First-principles data

Q: What does r2SCAN give for AsO7P2 [P1]?
A: The ferroelectric switching barrier (upper bound) is 213 meV per atom, the upper bound on the polar well depth is 15.5 meV per atom, the upper bound on the theoretical polarization switching field is 283 MV/cm and the energy difference ΔE (non-polar reference minus polar structure) is 15.5 meV per atom.

Q: What does r2SCAN give for Cu2SSe2Si [Cmc21]?
A: The ferroelectric switching barrier (upper bound) is 184 meV per atom, the upper bound on the polar well depth is 184 meV per atom, the upper bound on the theoretical polarization switching field is 37.3 MV/cm and the energy difference ΔE (non-polar reference minus polar structure) is 184 meV per atom.

Q: What does r2SCAN give for BiFO3Te [Pca21]?
A: The ferroelectric switching barrier (upper bound) is 339 meV per atom, the upper bound on the theoretical polarization switching field is 146 MV/cm and the energy difference ΔE (non-polar reference minus polar structure) is 319 meV per atom.